Computed values

| Compound | Space group | Method | Result | measured |
|---|---|---|---|---|
| Al₂MoTi₂ | #12 | r2SCAN | convex hull distance ΔE_hull 85 meV atom⁻¹; cohesive energy (E_coh) 4.76 eV per atom; density of states at the Fermi level 0.66 per eV per atom; Sommerfeld constant without mass enhancement 7.75 mJ/(mol K²); ρ 5.14 g/cm³ | - |
| AlCa₂O₆Ti | #14 | r2SCAN | convex hull distance ΔE_hull 78 meV atom⁻¹; cohesive energy (E_coh) 6.09 eV per atom; density of states at the Fermi level 0.40 per eV per atom; Sommerfeld constant without mass enhancement 9.3 mJ/(mol K²); ρ 3.88 g/cm³ | - |
| Ag₂Al | #62 | r2SCAN | convex hull distance ΔE_hull 20 meV atom⁻¹; cohesive energy (E_coh) 3.15 eV per atom; density of states at the Fermi level 0.25 per eV per atom; Sommerfeld constant without mass enhancement 1.77 mJ/(mol K²); ρ 8.17 g/cm³ | Ag2Al (Mg type (hP2), P63/mmc): density = 8.12 g/cm³ |
| As₃La₂Ni₄Pt | #115 | r2SCAN | convex hull distance ΔE_hull 79 meV atom⁻¹; cohesive energy (E_coh) 4.91 eV per atom; density of states at the Fermi level 0.71 per eV per atom; Sommerfeld constant without mass enhancement 16.7 mJ/(mol K²); ρ 9.06 g/cm³; spin-orbit-corrected formation energy per atom -0.825 eV per atom | - |
| Co₃Ga | #139 | r2SCAN | convex hull distance ΔE_hull 49 meV atom⁻¹; cohesive energy (E_coh) 4.30 eV per atom; density of states at the Fermi level 0.57 per eV per atom; Sommerfeld constant without mass enhancement 5.40 mJ/(mol K²); ρ 8.84 g/cm³ | - |
| FeGaRh₂ | #123 | r2SCAN | convex hull distance ΔE_hull 40 meV atom⁻¹; cohesive energy (E_coh) 5.10 eV per atom; density of states at the Fermi level 0.44 per eV per atom; Sommerfeld constant without mass enhancement 4.16 mJ/(mol K²); ρ 10.24 g/cm³ | - |
| B₆Nb₄Ti | #65 | r2SCAN | convex hull distance ΔE_hull 14 meV atom⁻¹; cohesive energy (E_coh) 7.05 eV per atom; density of states at the Fermi level 0.20 per eV per atom; Sommerfeld constant without mass enhancement 5.2 mJ/(mol K²); ρ 6.87 g/cm³ | - |
| ZrIr3Si2 | C2/m | r2SCAN | convex hull distance ΔE_hull 70 meV atom⁻¹; cohesive energy (E_coh) 6.98 eV per atom; density of states at the Fermi level 0.45 per eV per atom; Sommerfeld constant without mass enhancement 6.42 mJ/(mol K²); ρ 13.01 g/cm³; spin-orbit-corrected formation energy per atom -0.894 eV per atom | - |
| BrORb₅ | #15 | r2SCAN+rVV10 | convex hull distance ΔE_hull 78 meV atom⁻¹; cohesive energy (E_coh) 2.20 eV per atom; density of states at the Fermi level 0.34 per eV per atom; Sommerfeld constant without mass enhancement 5.53 mJ/(mol K²); ρ 2.43 g/cm³ | - |
| Hf₃Pt₂Sc | #26 | r2SCAN | convex hull distance ΔE_hull 0.0 meV atom⁻¹; cohesive energy (E_coh) 6.67 eV per atom; density of states at the Fermi level 0.48 per eV per atom; Sommerfeld constant without mass enhancement 6.78 mJ/(mol K²); ρ 13.28 g/cm³; spin-orbit-corrected formation energy per atom -0.937 eV per atom | - |
| YPdSn2 | P4/nmm | r2SCAN | convex hull distance ΔE_hull 54 meV atom⁻¹; cohesive energy (E_coh) 4.38 eV per atom; density of states at the Fermi level 0.46 per eV per atom; Sommerfeld constant without mass enhancement 4.32 mJ/(mol K²); ρ 7.77 g/cm³; spin-orbit-corrected formation energy per atom -0.695 eV per atom | - |
| Ce₄S₂₂Y₁₁ | #12 | r2SCAN | convex hull distance ΔE_hull 0.0 meV atom⁻¹; cohesive energy (E_coh) 5.84 eV per atom; density of states at the Fermi level 0.11 per eV per atom; Sommerfeld constant without mass enhancement 9.2 mJ/(mol K²); ρ 4.17 g/cm³ | - |